Computed values

| Compound | Space group | Method | Energy above the convex hull [meV per atom] | Cohesive energy [eV per atom] | Crystal density [g/cm^3] | measured |
|---|---|---|---|---|---|---|
| indium(III) chloride (InCl$_{3}$) | C2/m, monoclinic | r2SCAN+rVV10 | 0.0 | 3.11 | 3.49 | cohesive energy = 2.92 eV per atom (heats of formation), density = 3.46 g/cm³ (298 K) |